Calculations on pyrite-type PtSb$_{2}$ with SevenNet-l3i5 (machine-learned potential) yield a conventional cell volume (12 atoms) of 281.1 Å³.

Calculations on zinc-blende SiGe (F$\bar{4}$3m) with DFT (PBE) yield a conventional cell volume of 176.8 Å³ and a number of formula units Z of 4.

With SG4, we obtain for monoclinic Cd$_{2}$Hg$_{2}$ZnSe$_{5}$ (Cm) a conventional cell volume of 544.8 Å³ and a number of atoms in the cell of 20.

Calculations on rhombohedral CsSrBr$_{3}$ (R$\bar{3}$) with DFT (PBEsol) yield a conventional cell volume (hexagonal axes, 30 atoms) of 1302 Å³ and a volume per atom of 43.39 Å³.

Calculations on monoclinic Y$_{5}$ScN$_{6}$ (C2/m) with DFT (PBEsol) yield a conventional cell volume (Z = 2) of 331.2 Å³ and a volume per atom of 13.80 Å³.

Calculations on tetragonal ZrNb$_{12}$N (I4/mmm) with DFT (r2SCAN) yield a conventional cell volume (Z = 2) of 486.1 Å³.

With DFT (r2SCAN), we obtain for monoclinic La$_{3}$Ru$_{2}$Ga$_{2}$ (P2$_{1}$/m) a conventional cell volume (42 atoms) of 987.0 Å³.

With PET-OMat-S (machine-learned potential), we obtain for monoclinic VRh (P2/m) a conventional cell volume of 82.08 Å³ and a number of formula units Z of 3.

Calculations on cubic ScPdNi$_{4}$ (F$\bar{4}$3m) with r2SCAN+rVV10 yield a conventional cell volume (Z = 4) of 298.4 Å³.

With DFT (PBE), we obtain for rhombohedral Ga$_{4}$Al$_{3}$P$_{3}$As$_{4}$ (R3m) a conventional cell volume (hexagonal axes, 42 atoms) of 942.2 Å³.

With DFT (r2SCAN), we obtain for orthorhombic BaThO$_{3}$ (Cmcm) a conventional cell volume of 364.6 Å³, a number of formula units Z of 4 and a volume per atom of 18.23 Å³.

Calculations on Ti$_{2}$InN MAX phase with r2SCAN+rVV10 yield a conventional cell volume of 113.4 Å³ and a number of formula units Z of 2.